Q: What does DFT (r2SCAN) give for the rubidium silver vanadium oxide RbAg$_2$VO$_4$ in I$\bar{4}$2m, No. 121?
A: The distance between the nearest vanadium and oxygen atoms is 1.73 Å, the distance between the nearest silver and oxygen atoms is 2.33 Å and the distance between the nearest rubidium and oxygen atoms is 2.91 Å.